First-principles data

compound; symmetry; system; theory; remark; result
CaBi2Ta2O9; Cmc21; -; r2SCAN; -; "Ca-projected mean phonon frequency 219 cm-1; Bi-projected mean phonon frequency 101 cm-1; Ta-projected mean phonon frequency 181 cm-1; O-projected mean phonon frequency 416 cm-1"
Zr₅ZnSb₃; P6₃/mcm; -; r2SCAN; -; "minimum zirconium–zinc bond distance d_min 2.73 Å; shortest Zr–Zr bond length 2.92 Å; minimum zirconium–antimony bond distance d_min 2.95 Å"
CaRhIrGe2; I-4m2; -; r2SCAN; -; "main component V_zz of the EFG tensor at Ca -2.20 ×10²¹ V/m²; EFG asymmetry parameter η at the Ca site 0.00; unsigned quadrupole coupling constant (QCC) of Ca 2.17 MHz; highest-frequency Ca NQR line 0.465 MHz; EFG asymmetry parameter η at the Rh site 0.00"
Tl₃B₃S₁₀ (011) surface; P-1; top layer Tl, then Tl and TlS₂; r2SCAN; -; out-of-plane displacement of outer thallium atoms (positive away from the slab centre) -0.28 Å
ScIrO₄ (100) surface; P2₁/c; -; r2SCAN; -; surface energy γ 1.15 J/m2
AgInGeTe₄; I-4; strontium on the silver site; r2SCAN+rVV10 with HSE06 band edges; further charges may be stable; "(+/0) donor level above the valence band 1.31 eV; (+/0) donor level below the conduction band 0.04 eV"
SrCaAg2; P4/mmm; -; r2SCAN; -; "occupation n_4d per Ag atom 9.9; centroid of the occupied Ag 4d PDOS (E_F = 0) -4.99 eV"
MnO2; Fd-3m; -; r2SCAN+SOC; -; "orbital moment μ_L of Mn for spins parallel to the a axis -0.014 μB; orbital moment μ_L of O for spins parallel to the a axis 0.002 μB"
hexagonal Zn(0001) on a hexagonal WB₂(0001) substrate; -; -; r2SCAN+rVV10; -; "interfacial work of separation 3.24 J/m2; shortest nearest-neighbour distance across the interface 2.59 Å; Φ(Zn) − Φ(WB₂) -0.694 eV"
LaRhN₃; Cmmm; -; r2SCAN; -; "mean atoms-in-molecules (AIM) basin volume for La 19.0 Å^3; mean atoms-in-molecules (AIM) basin volume for Rh 16.7 Å^3; mean atoms-in-molecules (AIM) basin volume for N 11.5 Å^3"
Ca2NiAsO6; P21/m; -; r2SCAN+U; -; net magnetization 0.00 μB/atom
HoWO4Cl; P4/nmm; U: 5, valence: 3; r2SCAN+U, with Ho³⁺ and U = 5 eV; -; "uppermost filled 4f level position calculated with r2SCAN + Hubbard U -2.4 eV; lowest-lying empty 4f level position calculated with r2SCAN + Hubbard U 5.5 eV"